Computed values

r2SCAN+rVV10 predicts that ordered Cd0.25Zn0.75Se (Amm2) has an energy above the convex hull of 19 meV/atom, an E_coh per atom of 2.93 eV atom⁻¹ and a D_calc of 5.43 g/cm³.

r2SCAN+rVV10 gives NaNb2PS10 (C2/c) an energy above the convex hull of 0.0 meV/atom, an E_coh per atom of 4.32 eV atom⁻¹ and a D_calc of 2.99 g/cm³.

DFT-r2SCAN gives Li3PmSc2S6 (C2/m) (remark: 4f levels left out) an energy above the convex hull of 18 meV/atom and a D_calc of 3.22 g/cm³.

r2SCAN+rVV10 gives C3H3AgN2 (Pbca) an energy above the convex hull of 303 meV/atom, an E_coh per atom of 4.64 eV atom⁻¹ and a D_calc of 3.00 g/cm³.

r2SCAN+U gives Bi2AuPuO8 (P-1) an energy above the convex hull of 79 meV/atom and a D_calc of 9.21 g/cm³.

DFT-r2SCAN gives PbTiV2O8 (Cc) an energy above the convex hull of 0.0 meV/atom, an E_coh per atom of 5.87 eV atom⁻¹, a D_calc of 4.61 g/cm³ and a ΔHf (incl. SOC) of -2.538 eV atom⁻¹.

r2SCAN+rVV10 predicts that Ag5NpCl12 (P-1) has an energy above the convex hull of 24 meV/atom, an E_coh per atom of 3.07 eV atom⁻¹ and a D_calc of 4.50 g/cm³.

DFT-r2SCAN predicts that CsLiAc2O4 (Cmcm) has an energy above the convex hull of 14 meV/atom, an E_coh per atom of 5.43 eV atom⁻¹, a D_calc of 7.04 g/cm³ and a ΔHf (incl. SOC) of -2.849 eV atom⁻¹.